Simulation summary

| Compound | Symmetry | Method | Result |
|---|---|---|---|
| AlPOTeSe2 | P1, triclinic | r2SCAN | conventional cell volume (6 atoms) 156.7 Å³ |
| La2PbSnO6 | P4/mmm, tetragonal | PBEsol | conventional cell volume (Z = 1) 152.1 Å³ |
| CaYAsTe | P2_1/m, monoclinic | PBE | conventional cell volume (Z = 2) 228.6 Å³ |
| LiBOTe | Pmm2, orthorhombic | PBEsol | conventional cell volume 57.57 Å³; number of formula units Z 1 |